DFT results

1. Mg2RhIrSn4 (Amm2, no. 38): r²SCAN E_above_hull 7 meV/atom, cohesive energy 4.00 eV atom⁻¹, D(E_F) 0.30 per eV per atom, unrenormalized Sommerfeld coefficient γ_0 5.60 mJ/(mol K²), density 8.34 g/cm³, formation enthalpy with spin-orbit coupling -0.365 eV atom⁻¹
2. La5Y2In4 (P2/m, no. 10): r²SCAN E_above_hull 94 meV/atom, cohesive energy 3.85 eV atom⁻¹, D(E_F) 0.82 per eV per atom, unrenormalized Sommerfeld coefficient γ_0 21.3 mJ/(mol K²), density 6.52 g/cm³
3. La4RhIrAu2 (P2/m, no. 10): r²SCAN E_above_hull 38 meV/atom, cohesive energy 5.23 eV atom⁻¹, D(E_F) 0.46 per eV per atom, unrenormalized Sommerfeld coefficient γ_0 8.72 mJ/(mol K²), density 9.28 g/cm³, formation enthalpy with spin-orbit coupling -0.819 eV atom⁻¹
4. ThCr4Al8 (I4/mmm, no. 139): r²SCAN E_above_hull 6 meV/atom, cohesive energy 4.02 eV atom⁻¹, D(E_F) 0.36 per eV per atom, unrenormalized Sommerfeld coefficient γ_0 10.9 mJ/(mol K²), density 5.08 g/cm³, formation enthalpy with spin-orbit coupling -0.284 eV atom⁻¹
5. TiPd5Al2 (I4/mmm, no. 139): r²SCAN E_above_hull 5 meV/atom, cohesive energy 4.83 eV atom⁻¹, D(E_F) 0.35 per eV per atom, unrenormalized Sommerfeld coefficient γ_0 6.56 mJ/(mol K²), density 9.10 g/cm³
6. LiPd6Si4 (P-6m2, no. 187): r²SCAN E_above_hull 0.0 meV/atom, cohesive energy 4.71 eV atom⁻¹, D(E_F) 0.22 per eV per atom, unrenormalized Sommerfeld coefficient γ_0 5.7 mJ/(mol K²), density 7.73 g/cm³
7. RbNaPa2S5 (I4/mcm, no. 140): r²SCAN+rVV10 E_above_hull 39 meV/atom, cohesive energy 5.24 eV atom⁻¹, D(E_F) 0.19 per eV per atom, unrenormalized Sommerfeld coefficient γ_0 4.14 mJ/(mol K²), density 5.53 g/cm³, formation enthalpy with spin-orbit coupling -1.793 eV atom⁻¹
8. Y10Au3As8O10 (I4): r²SCAN E_above_hull 1 meV/atom, cohesive energy 5.80 eV atom⁻¹, D(E_F) 0.05 per eV per atom, unrenormalized Sommerfeld coefficient γ_0 3.7 mJ/(mol K²), density 6.57 g/cm³, formation enthalpy with spin-orbit coupling -2.486 eV atom⁻¹